First-principles data

With r²SCAN, we obtain for ScMoGe (P4/nmm) an imaginary part of the interband dielectric function at 0.5 eV of 39, an imaginary part of the interband dielectric function at 0.75 eV of 34, an imaginary part of the interband dielectric function at 1 eV of 42, an imaginary part of the interband dielectric function at 1.25 eV of 40, an imaginary part of the interband dielectric function at 1.5 eV of 26 and an imaginary part of the interband dielectric function at 2 eV of 22. Calculations on Sb_Mo (5-fold site) in TlMo2O2Cl7 (P-1) (1 in 8) with PBEsol (remark: doubtful: the result may have an error that comes from the set-up or the analysis) yield a largest local spin magnetic moment μ_spin of 0.424 Bohr magnetons. With r²SCAN, we obtain for the 99Ru Mössbauer spectrum of Nb2RuB2 (Immm) a Ru Mössbauer shift δ (w.r.t. Ru metal) of -0.02 mm/s, a quadrupole coupling eQV_zz at the Ru site of 0.86 mm/s, an electric field gradient Vzz at Ru of 11.1 ×10²¹ V/m² and an asymmetry parameter of the electric field gradient at Ru of 0.09. Calculations on LiAgUCl6 (P-31c) with r²SCAN+U yield a m(U) of 1.89 Bohr magnetons.